First-principles data

| Compound | Space group | Theory | First-order pressure coefficient of the electronic gap [meV/GPa] | Calculated band gap volume deformation potential [eV] | Calculated volume deformation potential of the minimum direct band gap [eV] | Bulk modulus B [GPa] |
|---|---|---|---|---|---|---|
| C7H13NO2 | No. 2 | r²SCAN+rVV10 | -3.8 | 0.04 | 0.02 | 10.6 |